Calculated properties

r2SCAN+rVV10 predicts that CoPd (11-20) [P-6m2, hexagonal] (6.6 Å film) has an average DOS within approximately ±0.2 eV of the Fermi level of 0.814 states/eV per atom, a DOS spin polarization near EF of -60.70 % and a highest spin magnetic moment among all atomic sites of 2.324 Bohr magnetons.

LDA predicts that Al2GaHf3PdRh2 (010) [Amm2, orthorhombic] (18.6 Å film) has an average DOS within approximately ±0.2 eV of the Fermi level of 0.652 states/eV per atom.

r2SCAN gives AgAlLi2 [F-43m, cubic] an electron–phonon mass-enhancement parameter λ of 0.37, a relative contribution of the three lowest phonon branches to λ of 33 %, a superconducting transition temperature of 0.17 K, a superconducting Tc from anisotropic theory of 0.18 K, a McMillan superconducting critical temperature of 0.21 K and a Tc (Allen-Dynes) of 0.22 K.

r2SCAN with the gap of G₀W₀@r2SCAN, with independent particles predicts that Au2MgO4 [C2/c, monoclinic] (gap: G0W0, wavelength: 193, period: 100, width: 30, height: 150) has a n (film, λ = 193 nm) of 2.04 and a k (film, λ = 193 nm) of 1.41.

r2SCAN gives Ba2O6SbSc [Fm-3m, cubic] a 1D u_rms(Ba) at 298 K of 0.073 Å, a 1D u_rms(Sc) at 298 K of 0.060 Å, a 1D u_rms(Sb) at 298 K of 0.048 Å and a 1D u_rms(O) at 298 K of 0.081 Å.

r2SCAN predicts that SrC8 [Fddd] has a real dielectric function ε1(633 nm) of -6.1 and an imaginary part of the dielectric function at 633 nm of 2.9.

r2SCAN+rVV10 gives C11H8BrN3O3 [P2_1, monoclinic] a number of 2p electrons per nitrogen atom in filled states of 3.1, an occupied N 2p band center relative to the valence band maximum of -5.37 eV, a number of 4p electrons per bromine atom in filled states of 5.0 and an occupied Br 4p band center relative to the valence band maximum of -2.31 eV.

r2SCAN+rVV10 predicts that C14H14N2O4Zn [P-1, triclinic] has a mean atomic volume of 9.4 Å³ per atom.

r2SCAN+U predicts that Ge4Li8Mn3O15 [Cm, monoclinic] has an energy gain of noncollinear order over the lowest collinear state of 16.8 meV per magnetic atom, a frozen-geometry noncollinear (NCL) energy gain of 14.9 meV per magnetic atom, a noncoplanar stabilization energy relative to the most stable coplanar or collinear spin configuration of 0.0 meV per magnetic atom, a stabilization energy of the most stable spin configuration found, collinear or not, relative to the trial's own configuration of 16.8 meV per magnetic atom, a ∠(Si, Sj) for the closest spins that are neither parallel nor antiparallel of 120 degrees and a m_net per magnetic atom (spins free to rotate) of 0.00 Bohr magnetons.

r2SCAN+U+rVV10 predicts that MnF5 [P21] has a Mn–F nearest-neighbor distance of 1.69 Å.

r2SCAN gives Al8CaMn4 (101) [I4/mmm, tetragonal] (outermost layer Al, subsurface Al and Mn2Al2 and, on the other side, outermost layer CaMn2Al2, subsurface Al) a surface energy γ̄ (mean of top and bottom surfaces) of 1.47 J/m^2 and a directionally averaged mean tensile surface stress f of 0.3 N/m.

r2SCAN+rVV10 gives AlCuGeN4Si [Pc, monoclinic] an incompressibility of 216 GPa.

r2SCAN+rVV10 gives F-43m ZnSe(110) on Amm2 BaTiO3(010), fit 3 a work per unit area to separate the interface into two free surfaces of 0.746 J/m^2, a shortest nearest-neighbor distance across the interface of 1.95 Å and a dipole potential step across the interface of 1.08 eV.

LDA predicts that MgTaCo2 [P4/mmm] (-0.8% biaxial strain in the (001) plane) has an average DOS within approximately ±0.2 eV of the Fermi level of 0.888 states/eV per atom, an average band velocity magnitude at EF of 2.637 10⁵ m/s and a highest spin magnetic moment among all atomic sites of 0.000 Bohr magnetons.

r2SCAN gives Mn2Ti3 [P4/mmm, tetragonal] a saturation magnetisation μ_0M_s of 0.24 T and a spin polarization of the density of states at the Fermi level of -53 %.

r2SCAN predicts that Au3InMg4Sr2 [P-4m2, tetragonal] has a density of states at the Fermi energy including spin-orbit interaction of 0.50 per eV per atom.